DFT results

crystal	space group	method	result
InSbSe$_3$	Cmc2$_1$, no. 36	r2SCAN+rVV10	layer ionisation energy 5.37 eV; layer electron affinity 4.77 eV; layer thickness between outermost nuclei 6.94 Å; layer spacing in the crystal 9.91 Å; shortest contact between layers 3.70 Å
HfSeS	C2/m, no. 12	r2SCAN+rVV10	layer ionisation energy 6.11 eV; layer electron affinity 5.12 eV; layer thickness between outermost nuclei 3.20 Å; layer strain when freed 0.0 %; layer spacing in the crystal 6.25 Å; shortest contact between layers 3.77 Å